| compound | symmetry | case | functional | coherence fraction κC/(κP + κC) at 300 K from r2SCAN BTE calculations with one element's mass modified [%] | Γ_4ph/Γ_total of heat-carrying phonons at 300 K (r2SCAN, BTE, mass of one element changed) [%] | Λ50 at 300 K (phonon BTE, r2SCAN, mass of one element changed) [nm] | lattice thermal conductivity along the a axis at 300 K from the Boltzmann transport equation in r2SCAN with the atomic mass of one element changed [W/m-K] | b-axis lattice thermal conductivity at 300 K (BTE, r2SCAN) with the atomic mass of one element changed [W/m-K] | c-axis lattice thermal conductivity at 300 K from the Boltzmann transport equation in r2SCAN with the atomic mass of one element altered [W/m-K] |
|---|---|---|---|---|---|---|---|---|---|
| Ga2S3 | R-3c | temperature: 300, mass of: Ga, mass: 114.8 | Boltzmann equation in r²SCAN, with Ga's mass set to 114.8 | 11.76 | 12.3 | 21.6 | 2.18 | 2.18 | 3.36 |
| orthorhombic ZnSnN2 | Pna2_1 | temperature: 300, mass of: N, mass: 24.0 | Boltzmann equation in r²SCAN, with N's mass set to 24 | 0.68 | 5.2 | 360.7 | 38.35 | 38.22 | 39.22 |